Simulation summary

CaLaCrWO6 [Pc] / r²SCAN / avg. spin mag. moment per Cr (own + induced) 2.73 Bohr magnetons / avg. spin mag. moment per W (own + induced) 1.72 Bohr magnetons
monoclinic Ag2CdGeSe3Te [#8] / r²SCAN / volume per atom 27.8 Å3/atom
orthorhombic CaIrGa [#74] / r²SCAN / spectral extent of optical hyperbolicity 0.00 eV / absorptive part ε2 of the interband dielectric function averaged from 800 to 2500 nm 29
zinc-blende GaN [F-43m] / PBE / computed Eg 1.54 eV; vs experimental value: band gap 3.27 eV (zincblende, direct)
rhombohedral In2Te [#166], at 2 GPa / PBEsol / lowest zone-center optical phonon frequency (negative if imaginary) 51.02 1/cm
ScPtP [Pnma] / r²SCAN / ε1 at 633 nm 17 / imaginary part of the relative permittivity at 633 nm 21
Fe2GeO5 [Cmcm] / r2SCAN+U / shear modulus G 77.9 GPa / Young modulus 206 GPa / negative ratio of transverse to axial strain 0.32 / ρ 4.95 g/cc / bulk modulus (K) 196 GPa / universal anisotropy factor AU 0.39
hexagonal Gd3ZnAlS7 [#173], at 300 K / r²SCAN / κL along a in a single 100 nm grain 0.91 W m⁻¹ K⁻¹ / b-axis lattice thermal conductivity of a single 100 nm grain 0.91 W m⁻¹ K⁻¹ / lattice contribution to the thermal conductivity along c within one grain of size 100 nm 1.6 W m⁻¹ K⁻¹
Na8As2Se [C2/m] / r2SCAN+rVV10 shifted to the HSE06 gap / RI (long-wavelength limit) 2.55 / ε_inf 6.48 / RI at 589 nm 2.82 / Δn (long-wavelength limit) 0.079 / refractive-index anisotropy at 589 nm 0.255 / photon energy at which the direct absorption coefficient reaches 1 μm⁻¹ 1.10 eV
Fe5Al4 [I4/mmm] / r²SCAN / ρ 5.54 g/cc / decomposition energy ΔEd (compound minus competing phases) 71 meV atom⁻¹ / atomization energy per atom 4.36 eV/atom / density of states at the Fermi level 0.49 per eV per atom
KNaHg2Br6 [R-3] / r2SCAN+rVV10 / me* in the ab plane 0.48 m_0 / me* along c 0.80 m_0
stibnite Sb2S3 [Pnma], holes / r2SCAN + spin-orbit coupling / maximum power factor divided by relaxation time at 300 K 11 ×10¹⁰ W/(m K² s) / maximum power factor divided by relaxation time at 600 K 25 ×10¹⁰ W/(m K² s) / maximum power factor divided by relaxation time at 900 K 38 ×10¹⁰ W/(m K² s)
monoclinic BaAl4Te7 [#7] / r2SCAN+rVV10 / minimum aluminum–tellurium bond distance d_min 2.57 Å / minimum barium–tellurium bond distance d_min 3.59 Å
Fe3Pd3Pt2 [Cmmm] / r²SCAN / bandgap calculated with spin–orbit coupling (SOC) 0.00 eV
CuCm2O4 [I4/mmm] / r²SCAN / minimum copper–oxygen bond distance d_min 1.96 Å / shortest Cm–O bond length 2.32 Å
orthorhombic ordered Zr0.5Ti0.5RuN2 [#47] / HSEsol / magnetic moment per atom 0.06 μ_B/atom
Pnnm InS(010) on Fd-3m C(111) / r2SCAN+rVV10 with HSE06 band edges / valence band offset (film relative to the substrate) 0.61 eV / conduction band offset (film relative to the substrate) -2.81 eV
spinel Yb2CdS4 / rVV10 / length of lattice vector a 11.213 Å; vs experimental value: a = 11.04 Å (spinel)
orthorhombic As2S3 [#62] / vdW-DF-cx (remark: doubtful: it includes the strain energy of another functional's geometry) / formation energy -0.22 eV/atom; vs experimental value: As2S3 (phase not stated): formation enthalpy -20 kcal/mol (298 K)
monoclinic Ge5SbTe7 [#8] / r2SCAN+rVV10 / minimum germanium–tellurium bond distance d_min 2.76 Å / minimum antimony–tellurium bond distance d_min 2.89 Å
cubic RbHgF3 (100) with a cubic ScPt (110) overlayer, fit 2 / r2SCAN+rVV10 / closest atomic contact across the interface 1.86 Å / interface dipole potential -0.859 eV
MnAlSi [I4mm], at 600 K / r²SCAN / lattice thermal conductivity along the a axis 17 W m⁻¹ K⁻¹ / lattice thermal conductivity along [010] 17 W m⁻¹ K⁻¹ / lattice thermal conductivity along the c axis 15 W m⁻¹ K⁻¹
tetragonal KMnBi [#129] / r2SCAN+rVV10 / u_rms,∥c(K, 298 K) 0.148 Å / rms vibrational amplitude of potassium in a direction perpendicular to c at 298 K 0.139 Å / u_rms,∥c(Mn, 298 K) 0.121 Å / rms vibrational amplitude of manganese in a direction perpendicular to c at 298 K 0.122 Å / u_rms,∥c(Bi, 298 K) 0.122 Å / rms vibrational amplitude of bismuth in a direction perpendicular to c at 298 K 0.111 Å
orthorhombic C12H12N4NiO4 [#70] / r2SCAN+rVV10 / zz component of the Ni electric-field-gradient tensor in its principal axis system -7.60 ×10²¹ V/m² / electric field gradient asymmetry η at the nickel nucleus 0.06 / magnitude of CQ(Ni) 29.8 MHz / highest ν_NQR(Ni) 14.9 MHz / zz component of the O electric-field-gradient tensor in its principal axis system -10.5 ×10²¹ V/m² / electric field gradient asymmetry η at the oxygen nucleus 0.71
tetragonal Nb2TiAu2 [#139] / PBEsol / compression modulus 181 GPa
Na2Ba2UO2S4 [P-1], +3% biaxial strain in the (001) plane / r²SCAN / low-frequency dielectric constant 11.9
monoclinic Li2Ba2ThS5 [#12] / r2SCAN+rVV10 / compression modulus 45 GPa
tetragonal AgCuZnSnSe4 [#82], hafnium replacing tin (HfSn), 1 in 4 / HSE06 / substitution energy -2.27 eV
Pd12CuAg3 [P4/mmm] / r²SCAN / minimum palladium–copper bond distance d_min 2.69 Å / Pd–Pd nearest-neighbor distance 2.69 Å / minimum palladium–silver bond distance d_min 2.78 Å
hexagonal MnGe [#191], on the lattice of MnSn / HISS (remark: without LO-TO splitting) / top zone-centre optical mode 248 1/cm
monoclinic SrSnO3 [#14] / r²SCAN / Pugh ratio (K/G) 1.95 / longitudinal speed of sound 5.82 km s⁻¹ / shear wave velocity 3.21 km s⁻¹ / mean sound velocity vm 3.58 km s⁻¹ / Debye temp. 442 K / minimum lattice thermal conductivity 1.2 W m⁻¹ K⁻¹
monoclinic Ba3YTe4 [#13] / r2SCAN+rVV10 / occupation n_5p per Ba atom 6.0 / occupied Ba 5p band centre relative to EF -14.68 eV / occupation n_4d per Y atom 2.0 / occupation n_5s per Te atom 1.8 / occupied Te 5s band centre relative to EF -11.86 eV / occupation n_5p per Te atom 5.2